First-principles data

CaPdGa₂Sn [Fmm2]; PET-OMat-S (machine-learned potential); unit cell volume 438.6 Å³; number of atoms in the cell 20; volume per atom 21.93 Å³
BaCuNiF₆ [C2]; DFT (PBEsol); volume of the unit cell (Z = 2) 273.5 Å³
MgNbPd4 [C2/m]; DFT (r2SCAN); volume of the conventional unit cell (Z = 2) 186.4 Å³; volume per atom 15.53 Å³
Pb4HgSeTe4 [I4mm]; hybrid DFT (HSE06); cell volume V 656.2 Å³; number of formula units Z 2
Ca₃VO₄ [Cmmm]; DFT (r2SCAN) (remark: not the ground state); conventional cell volume (Z = 2) 202.6 Å³
Pd6CuIn5 [Immm]; DFT (r2SCAN); volume of the unit cell 401.8 Å³; number of formula units Z 2
MgO [R3m]; revTPSS; cell volume V (hexagonal axes, 18 atoms) 216.8 Å³
Cs₂Hg [Fm-3m]; DFT (PBE); volume of the unit cell 842.8 Å³; number of formula units Z 4; volume per atom 70.23 Å³
Li₂Fe₅S₈ [P2]; DFT (r2SCAN); unit cell volume (Z = 1) 301.5 Å³
iron aluminate [I4₁/amd]; r2SCAN+U; cell volume V (Z = 4) 271.0 Å³; volume per atom 9.680 Å³
Cs₂Zn₃Se₄ [Ibam]; r2SCAN+rVV10; volume of the unit cell (Z = 4) 1010 Å³
CaCuP [P6₃/mmc]; hybrid DFT (HSE06); volume of the conventional unit cell 111.5 Å³; number of formula units Z 2
lithium tetraselenophosphate [I-42m]; hybrid DFT (HSE06); unit cell volume 368.2 Å³; number of atoms in the cell 16
Li2Ge2TaNbO10 [P21/m]; SevenNet-l3i5 (machine-learned potential); conventional cell volume 407.3 Å³; number of formula units Z 2; volume per atom 12.73 Å³
KCdSb [P-6m2]; HSEsol; unit-cell volume 103.7 Å³; number of atoms in the cell 3; volume per atom 34.58 Å³
Ru2PtNiAl4 [P4/mmm]; DFT (r2SCAN); cell volume 105.1 Å³; number of formula units Z 1; volume per atom 13.14 Å³